Calculated properties

K₂NaGaO₃ (No. 67)
functional: r2SCAN
unit cell volume (Z = 4): 445.5 Å³

Rh5Ga2Ge (Pbam)
functional: r2SCAN
unit cell volume (16 atoms): 220.8 Å³

Cu₃In₅Sb₂S₆ (No. 217)
functional: r2SCAN
unit cell volume: 1556 Å³
number of atoms in the cell: 64

NaPa₄ (No. 129)
functional: r2SCAN
unit cell volume: 273.3 Å³
number of formula units Z: 2

LaAgTe₂ (No. 113)
functional: MACE-MPA-0+D3(BJ) (machine-learned potential)
unit cell volume: 252.4 Å³
number of formula units Z: 2

ZnSeO3 (Pbca)
functional: r²SCAN+D4
unit cell volume: 529.2 Å³
number of formula units Z: 8
volume per atom: 13.23 Å³

CsZnF₃ (No. 194)
functional: r2SCAN
unit cell volume: 179.5 Å³
number of atoms in the cell: 10

WVCSi (No. 25)
functional: PBEsol
unit cell volume: 49.12 Å³
number of atoms in the cell: 4

K₂MgCoF₆ (No. 123)
functional: r²SCAN+U
unit cell volume: 130.4 Å³
number of atoms in the cell: 10

hexagonal perovskite Ba₃MgRu₂O₉
functional: r2SCAN
unit cell volume: 408.9 Å³
number of atoms in the cell: 30

SrCaBr₄ (No. 10)
functional: r²SCAN+rVV10
unit cell volume: 206.2 Å³
number of formula units Z: 1
volume per atom: 34.37 Å³

PdBr₂ (No. 166)
functional: LDA
unit cell volume (hexagonal axes, Z = 3): 198.5 Å³
volume per atom: 22.06 Å³

Re₂WNi₁₂ (No. 87)
functional: MACE-MPA-0 (machine-learned potential)
unit cell volume: 351.5 Å³
number of atoms in the cell: 30

AgCuZrTe₃ (No. 12)
functional: r²SCAN+rVV10
unit cell volume (Z = 4): 639.4 Å³

YNi₂Tl (No. 51)
functional: r2SCAN
unit cell volume (8 atoms): 143.4 Å³

Th₃B₂C₃ (No. 10)
functional: PBEsol
unit cell volume: 123.6 Å³
number of formula units Z: 1
volume per atom: 15.45 Å³

chalcopyrite MgSiP₂ (No. 122)
functional: r2SCAN
unit cell volume (16 atoms): 333.8 Å³

IrCo₃Si₄ (No. 146)
functional: GFN1-xTB (tight binding)
unit cell volume (hexagonal axes, Z = 3): 296.9 Å³

fluorite-type SnO₂ (No. 225)
functional: MS2
unit cell volume: 129.6 Å³
number of formula units Z: 4
volume per atom: 10.80 Å³

ScAl₂InO₆ (No. 146)
functional: LDA
unit cell volume (hexagonal axes, Z = 3): 291.3 Å³

defect chalcopyrite HgAl₂S₄
functional: PET-OMat-S (machine-learned potential)
unit cell volume: 327.2 Å³
number of atoms in the cell: 14
volume per atom: 23.37 Å³

Ba2CaMoO6 (C2/m)
functional: SevenNet-l3i5 (machine-learned potential)
unit cell volume: 307.3 Å³
number of formula units Z: 2

ZnWO₄ (No. 5)
functional: HSE06
unit cell volume (Z = 8): 563.4 Å³

KSeO₄ (No. 2)
functional: r2SCAN
unit cell volume (Z = 2): 204.6 Å³
volume per atom: 17.05 Å³